Calculated properties

Compound	Symmetry	Method	Result
monoclinic MnPdO4	C2/m	r2SCAN+U+rVV10 shifted to the HSE06 gap	RI (589 nm, ⊥ bc plane) 2.42; b-axis refractive index at 589 nm 3.09; refractive index for 589 nm light polarised parallel to the c-axis 3.18
Tb(IO3)3	P21/c	r2SCAN shifted to the HSE06 gap	b-axis refractive index at 589 nm 2.00; RI at 589 nm (7° from the c axis) 2.04; refractive index (589 nm, nearly ⊥ bc plane) 2.12
tetragonal K2CaCdSb2	P-4m2	r2SCAN+rVV10 shifted to the HSE06 gap	no(589 nm) 3.55; refractive index for 589 nm light polarised parallel to the c-axis 3.39
orthorhombic Ba6Ti5OS15	C222_1	r2SCAN shifted to the HSE06 gap	refractive index at 589 nm for light polarized along a 3.10; b-axis refractive index at 589 nm 3.49; refractive index for 589 nm light polarised parallel to the c-axis 3.48
monoclinic KThCl5	C2/c	r2SCAN+rVV10 shifted to the HSE06 gap	RI at 589 nm (17° from the c axis) 1.67; b-axis refractive index at 589 nm 1.72; real part of the refractive index at 589 nm with the electric field 41° off the a axis 1.73
SrSn3O4	P-62c	r2SCAN shifted to the HSE06 gap	no(589 nm) 2.55; refractive index for 589 nm light polarised parallel to the c-axis 2.67
triclinic (C4H6O2N2)(C4H4O4)	P-1	r2SCAN+rVV10 shifted to the HSE06 gap	real part of the refractive index at 589 nm with the electric field 59° off the a axis 1.48; RI at 589 nm (17° from the c axis) 1.69; n (λ = 589 nm, E at 27° to b) 1.92
rhombohedral Cs2Sr(SeO3)2	R-3m	r2SCAN shifted to the HSE06 gap	no(589 nm) 1.79; refractive index for 589 nm light polarised parallel to the c-axis 1.67
Ag2ZnFeF7	Imma	r2SCAN+U shifted to the HSE06 gap	refractive index at 589 nm for light polarized along a 1.66; b-axis refractive index at 589 nm 1.69; refractive index for 589 nm light polarised parallel to the c-axis 1.69
tetragonal CrVMoO6	P4_2nm	r2SCAN+U shifted to the HSE06 gap	no(589 nm) 4.03; refractive index for 589 nm light polarised parallel to the c-axis 3.15
triclinic Re2O4Cl5	P1	r2SCAN+rVV10 shifted to the HSE06 gap	n (λ = 589 nm, E at 55° to b) 2.00; RI at 589 nm (26° from the c axis) 2.14; n (λ = 589 nm, E at 41° to b) 2.17
orthorhombic Rb2MoI5Br	Fmm2	r2SCAN+U+rVV10 shifted to the HSE06 gap	refractive index at 589 nm for light polarized along a 1.96; b-axis refractive index at 589 nm 2.27; refractive index for 589 nm light polarised parallel to the c-axis 1.89
thortveitite-type zinc pyrovanadate	-	r2SCAN shifted to the HSE06 gap	real part of the refractive index at 589 nm with the electric field 5° off the a axis 2.21; n(589 nm) nearly ⊥ ab 2.30; b-axis refractive index at 589 nm 2.32
Ba2Fe2OS2F2	I4/mmm	r2SCAN shifted to the HSE06 gap	no(589 nm) 2.19; refractive index for 589 nm light polarised parallel to the c-axis 2.01
orthorhombic Ca2RuP4	Pbca	r2SCAN shifted to the HSE06 gap	refractive index at 589 nm for light polarized along a 3.56; b-axis refractive index at 589 nm 4.16; refractive index for 589 nm light polarised parallel to the c-axis 3.52
orthorhombic Ba2BeUS5	Cmc2_1	r2SCAN+rVV10 shifted to the HSE06 gap	refractive index at 589 nm for light polarized along a 2.96; b-axis refractive index at 589 nm 2.38; refractive index for 589 nm light polarised parallel to the c-axis 2.29
triclinic RbPd(SO4)2	P-1	r2SCAN shifted to the HSE06 gap	refractive index at 589 nm for light polarized along a 0.51; n (λ = 589 nm, E at 29° to b) 1.58; RI at 589 nm (13° from the c axis) 2.66
trigonal KMnOsO6	P312	r2SCAN shifted to the HSE06 gap	no(589 nm) 2.74; refractive index for 589 nm light polarised parallel to the c-axis 2.22
triclinic GaAtBr	P1	r2SCAN shifted to the HSE06 gap + SOC	n (λ = 589 nm, E at 39° to b) 2.39; RI at 589 nm (37° from the c axis) 2.66; real part of the refractive index at 589 nm with the electric field 29° off the a axis 2.71
LiPb2SbTe4	P2/m	r2SCAN+rVV10 shifted to the HSE06 gap	b-axis refractive index at 589 nm 3.71; real part of the refractive index at 589 nm with the electric field 52° off the a axis 3.57; RI at 589 nm (33° from the c axis) 3.62
ZrCl4	P2/c	r2SCAN+rVV10 shifted to the HSE06 gap	RI at 589 nm (35° from the c axis) 1.91; b-axis refractive index at 589 nm 1.94; real part of the refractive index at 589 nm with the electric field 54° off the a axis 2.01
rhombohedral K3Tm3US8	R-3m	r2SCAN+rVV10 shifted to the HSE06 gap	no(589 nm) 2.18; refractive index for 589 nm light polarised parallel to the c-axis 2.02
rhombohedral PbSn2Br6	R-3m	r2SCAN+rVV10 shifted to the HSE06 gap	no(589 nm) 2.44; refractive index for 589 nm light polarised parallel to the c-axis 2.35
rhombohedral TlReF6	R-3m	r2SCAN shifted to the HSE06 gap	no(589 nm) 0.84; refractive index for 589 nm light polarised parallel to the c-axis 1.44
rhombohedral TlBi(SO4)2	R-3	r2SCAN shifted to the HSE06 gap	no(589 nm) 1.85; refractive index for 589 nm light polarised parallel to the c-axis 1.86
BaCd2As2S6	Cmce	r2SCAN+rVV10 shifted to the HSE06 gap	refractive index at 589 nm for light polarized along a 2.74; b-axis refractive index at 589 nm 2.61; refractive index for 589 nm light polarised parallel to the c-axis 2.59
monoclinic chromium(III) vanadate	C2/m	r2SCAN+U shifted to the HSE06 gap	b-axis refractive index at 589 nm 2.51; RI at 589 nm (30° from the c axis) 2.59; real part of the refractive index at 589 nm with the electric field 47° off the a axis 2.81
monoclinic ordered Sn0.75Ge0.25S	Pm	r2SCAN+rVV10 shifted to the HSE06 gap	refractive index (589 nm, nearly ⊥ bc plane) 4.15; b-axis refractive index at 589 nm 4.43; RI at 589 nm (4° from the c axis) 4.46
CaMnP2O7	P-1	r2SCAN+U shifted to the HSE06 gap	refractive index (589 nm, nearly ⊥ bc plane) 1.68; RI at 589 nm (4° from the c axis) 1.69; n (λ = 589 nm, E at 9° to b) 1.70
monoclinic Rb3La2CeO6	C2/m	r2SCAN+U shifted to the HSE06 gap	refractive index at 589 nm normal to the ab plane 1.83; refractive index at 589 nm for light polarized along a 1.90; b-axis refractive index at 589 nm 1.90
rhombohedral LiThNSe	R-3m	r2SCAN shifted to the HSE06 gap	no(589 nm) 2.54; refractive index for 589 nm light polarised parallel to the c-axis 2.57
Rb3Tl3MnCl8	R-3m	r2SCAN+U+rVV10 shifted to the HSE06 gap	no(589 nm) 1.77; refractive index for 589 nm light polarised parallel to the c-axis 1.80